First-principles data

We ran r²SCAN on Mg5Si2O8F2 in P2_1/c, #14 (temp. 300 K) and found that its lattice thermal conductivity (a) is 8.3 W/(m K), its lattice thermal conductivity (b) is 11 W/(m K) and its lattice thermal conductivity (c) is 7.8 W/(m K).

We ran r²SCAN on ZnCrTiS4 in Imma, #74 (temp. 600 K) and found that its lattice thermal conductivity (a) is 5.0 W/(m K), its lattice thermal conductivity (b) is 5.6 W/(m K) and its lattice thermal conductivity (c) is 5.4 W/(m K).

When ZnRh2Se4 in Fd-3m, #227 (temp. 300 K) is calculated with r²SCAN, the lattice thermal conductivity is 14 W/(m K), the isotopically pure lattice thermal conductivity is 14 W/(m K), the lattice thermal conductivity in 100 nm grains is 6.1 W/(m K), the lattice thermal diffusivity is 7.4 mm²/s, the isochoric heat capacity is 1.90 MJ/(m³ K) and the heat capacity weighted anharmonic linewidth percent of frequency is 0.71.

When La2PN in P2/c (at 300 K) is calculated with r²SCAN, the lattice thermal conductivity is 3.3 W/(m K), the isotopically pure lattice thermal conductivity is 3.3 W/(m K), the lattice thermal conductivity in 100 nm grains is 2.1 W/(m K), the lattice thermal diffusivity is 2.1 mm²/s, the isochoric heat capacity is 1.54 MJ/(m³ K) and the heat capacity weighted anharmonic linewidth percent of frequency is 2.3.

We ran r²SCAN on B-Ta2O5 in C2/c, #15 (temp. 600 K) and found that its lattice thermal conductivity is 4.6 W/(m K), its isotopically pure lattice thermal conductivity is 4.6 W/(m K), its lattice thermal conductivity in 100 nm grains is 3.6 W/(m K), its lattice thermal diffusivity is 1.5 mm²/s, its isochoric heat capacity is 3.17 MJ/(m³ K) and its heat capacity weighted anharmonic linewidth percent of frequency is 4.0.

When PdAlCrO6 in P42nm (at 300 K) is calculated with r²SCAN, the lattice thermal conductivity (a) is 24 W/(m K), the lattice thermal conductivity (b) is 24 W/(m K) and the lattice thermal conductivity (c) is 34 W/(m K).

We ran r²SCAN+U on olivine-type CaMnSiO4 (temp. 300 K) and found that its lattice thermal conductivity is 4.8 W/(m K), its isotopically pure lattice thermal conductivity is 4.8 W/(m K), its lattice thermal conductivity in 100 nm grains is 3.3 W/(m K), its lattice thermal diffusivity is 2.0 mm²/s, its isochoric heat capacity is 2.35 MJ/(m³ K) and its heat capacity weighted anharmonic linewidth percent of frequency is 2.4.

We ran r²SCAN on CrThS3 in Pnma (at 300 K) and found that its lattice thermal conductivity (a) is 1.4 W/(m K), its lattice thermal conductivity (b) is 1.9 W/(m K) and its lattice thermal conductivity (c) is 1.3 W/(m K).

We ran r²SCAN+U on CoSb2O6 in P-31m, #162 (temp. 600 K) and found that its lattice thermal conductivity is 5.6 W/(m K), its isotopically pure lattice thermal conductivity is 5.6 W/(m K), its lattice thermal conductivity in 100 nm grains is 4.2 W/(m K), its lattice thermal diffusivity is 1.7 mm²/s, its isochoric heat capacity is 3.26 MJ/(m³ K) and its heat capacity weighted anharmonic linewidth percent of frequency is 2.4.

When MnAs2S4 in C2/m, #12 (temp. 300 K) is calculated with r²SCAN+rVV10, the lattice thermal conductivity is 2.1 W/(m K), the isotopically pure lattice thermal conductivity is 2.1 W/(m K), the lattice thermal conductivity in 100 nm grains is 1.8 W/(m K), the lattice thermal diffusivity is 1.2 mm²/s, the isochoric heat capacity is 1.80 MJ/(m³ K) and the heat capacity weighted anharmonic linewidth percent of frequency is 5.0.

When Sr2YAlS5 in Cmc2_1, #36 (temp. 300 K) is calculated with r²SCAN, the lattice thermal conductivity (a) is 4.2 W/(m K), the lattice thermal conductivity (b) is 1.3 W/(m K) and the lattice thermal conductivity (c) is 1.6 W/(m K).

We ran r²SCAN on Mg2PdO4 in Cmmm, #65 (temp. 300 K) and found that its lattice thermal conductivity is 25 W/(m K), its isotopically pure lattice thermal conductivity is 27 W/(m K), its lattice thermal conductivity in 100 nm grains is 16 W/(m K), its lattice thermal diffusivity is 9.0 mm²/s, its isochoric heat capacity is 2.80 MJ/(m³ K) and its heat capacity weighted anharmonic linewidth percent of frequency is 1.1.

When SrB4S7 in Pmn2_1, #31 (temp. 600 K) is calculated with r²SCAN, the lattice thermal conductivity (a) is 1.7 W/(m K), the lattice thermal conductivity (b) is 2.5 W/(m K) and the lattice thermal conductivity (c) is 2.7 W/(m K).

When half-Heusler VRuSb in F-43m, #216 (temp. 300 K) is calculated with r²SCAN, the lattice thermal conductivity is 17 W/(m K), the isotopically pure lattice thermal conductivity is 17 W/(m K), the lattice thermal conductivity in 100 nm grains is 9.6 W/(m K), the lattice thermal diffusivity is 7.9 mm²/s, the isochoric heat capacity is 2.12 MJ/(m³ K) and the heat capacity weighted anharmonic linewidth percent of frequency is 0.61.

When YZnPO in R-3m, #166 (temp. 600 K) is calculated with r²SCAN, the lattice thermal conductivity is 4.0 W/(m K), the isotopically pure lattice thermal conductivity is 4.1 W/(m K), the lattice thermal conductivity in 100 nm grains is 2.8 W/(m K), the lattice thermal diffusivity is 1.7 mm²/s, the isochoric heat capacity is 2.43 MJ/(m³ K) and the heat capacity weighted anharmonic linewidth percent of frequency is 4.5.

We ran r²SCAN+U on Hg2Mn3O8 in C2/m (at 300 K) and found that its lattice thermal conductivity (a) is 4.7 W/(m K), its lattice thermal conductivity (b) is 4.8 W/(m K) and its lattice thermal conductivity (c) is 7.1 W/(m K).

We ran r²SCAN+rVV10 on GaCrSe3 in Cmc21 (at 300 K) and found that its lattice thermal conductivity (a) is 18 W/(m K), its lattice thermal conductivity (b) is 1.4 W/(m K) and its lattice thermal conductivity (c) is 13 W/(m K).

We ran r²SCAN on Cr2NiB2 in Immm, #71 (temp. 300 K) and found that its lattice thermal conductivity (a) is 32 W/(m K), its lattice thermal conductivity (b) is 32 W/(m K) and its lattice thermal conductivity (c) is 28 W/(m K).

When alpha-Dy2S3 (temp. 600 K) is calculated with r²SCAN, the lattice thermal conductivity is 1.8 W/(m K), the isotopically pure lattice thermal conductivity is 1.8 W/(m K), the lattice thermal conductivity in 100 nm grains is 1.5 W/(m K), the lattice thermal diffusivity is 0.93 mm²/s, the isochoric heat capacity is 1.89 MJ/(m³ K) and the heat capacity weighted anharmonic linewidth percent of frequency is 4.0.

We ran r²SCAN+U on AlCrMoO6 in P42nm (at 300 K) and found that its lattice thermal conductivity (a) is 17 W/(m K), its lattice thermal conductivity (b) is 17 W/(m K) and its lattice thermal conductivity (c) is 17 W/(m K).

When BaPtRuO6 in P312, #149 (temp. 600 K) is calculated with r²SCAN (remark: metallic, and in good metals electrons carry most of the heat; the lattice part leaves out scattering by electrons, so may be too high), the lattice thermal conductivity (a) is 3.1 W/(m K), the lattice thermal conductivity (b) is 3.1 W/(m K) and the lattice thermal conductivity (c) is 1.3 W/(m K).

We ran r²SCAN+rVV10 on Sc2Se3 in P2_1/m, #11 (temp. 600 K) and found that its lattice thermal conductivity (a) is 1.6 W/(m K), its lattice thermal conductivity (b) is 2.9 W/(m K) and its lattice thermal conductivity (c) is 1.5 W/(m K).

When GdRuO4 in C2/c, #15 (temp. 600 K) is calculated with r²SCAN, the lattice thermal conductivity (a) is 4.1 W/(m K), the lattice thermal conductivity (b) is 3.3 W/(m K) and the lattice thermal conductivity (c) is 4.4 W/(m K).

We ran r²SCAN+U on CaFe2Si4O12 in C2, #5 (temp. 600 K) and found that its lattice thermal conductivity (a) is 2.8 W/(m K), its lattice thermal conductivity (b) is 2.7 W/(m K) and its lattice thermal conductivity (c) is 3.9 W/(m K).

We ran r²SCAN on K2PdC2 in P-3m1, #164 (temp. 300 K) and found that its lattice thermal conductivity (a) is 2.1 W/(m K) and its lattice thermal conductivity (b) is 2.1 W/(m K).

We ran r²SCAN on Ca6CoN5 in P63/mcm (at 600 K) and found that its lattice thermal conductivity is 2.6 W/(m K), its isotopically pure lattice thermal conductivity is 2.6 W/(m K), its lattice thermal conductivity in 100 nm grains is 2.3 W/(m K), its lattice thermal diffusivity is 1.1 mm²/s, its isochoric heat capacity is 2.33 MJ/(m³ K) and its heat capacity weighted anharmonic linewidth percent of frequency is 5.3.

We ran r²SCAN on TiAl2 in I4_1/amd, #141 (temp. 600 K) (remark: metallic, and in good metals electrons carry most of the heat; by r2SCAN, their part is 43 W/(m K) at 300 K; the lattice part leaves out scattering by electrons, so may be too high) and found that its lattice thermal conductivity is 10 W/(m K), its isotopically pure lattice thermal conductivity is 10 W/(m K), its lattice thermal conductivity in 100 nm grains is 8.4 W/(m K), its lattice thermal diffusivity is 4.0 mm²/s, its isochoric heat capacity is 2.54 MJ/(m³ K) and its heat capacity weighted anharmonic linewidth percent of frequency is 0.82.

We ran r²SCAN+rVV10 on CsNaSe in P4/nmm (at 300 K) and found that its lattice thermal conductivity (a) is 1.6 W/(m K), its lattice thermal conductivity (b) is 1.6 W/(m K) and its lattice thermal conductivity (c) is 1.0 W/(m K).

When β-PbO in Pbcm, #57 (temp. 300 K) is calculated with r²SCAN+rVV10, the lattice thermal conductivity is 4.0 W/(m K), the isotopically pure lattice thermal conductivity is 4.0 W/(m K), the lattice thermal conductivity in 100 nm grains is 3.0 W/(m K), the lattice thermal diffusivity is 2.1 mm²/s, the isochoric heat capacity is 1.91 MJ/(m³ K) and the heat capacity weighted anharmonic linewidth percent of frequency is 3.9. Measurements on PbO (phase not stated) find a thermal conductivity of 2.77 W/(m K) (ceramic, 310.9 K, bulk density 7.98 g/cm3).

When Li4WO5 in P-1, #2 (temp. 300 K) is calculated with r²SCAN, the lattice thermal conductivity (a) is 2.7 W/(m K), the lattice thermal conductivity (b) is 2.1 W/(m K) and the lattice thermal conductivity (c) is 2.3 W/(m K).

We ran r²SCAN on CrGe in P213 (at 600 K) (remark: metallic, and in good metals electrons carry most of the heat; the lattice part leaves out scattering by electrons, so may be too high) and found that its lattice thermal conductivity is 1.9 W/(m K), its isotopically pure lattice thermal conductivity is 2.0 W/(m K), its lattice thermal conductivity in 100 nm grains is 1.6 W/(m K), its lattice thermal diffusivity is 0.70 mm²/s, its isochoric heat capacity is 2.78 MJ/(m³ K) and its heat capacity weighted anharmonic linewidth percent of frequency is 4.3.

When CdBeO2 in Pna2_1, #33 (temp. 300 K) is calculated with r²SCAN, the lattice thermal conductivity is 7.9 W/(m K), the isotopically pure lattice thermal conductivity is 8.2 W/(m K), the lattice thermal conductivity in 100 nm grains is 4.8 W/(m K), the lattice thermal diffusivity is 2.9 mm²/s, the isochoric heat capacity is 2.76 MJ/(m³ K) and the heat capacity weighted anharmonic linewidth percent of frequency is 1.5.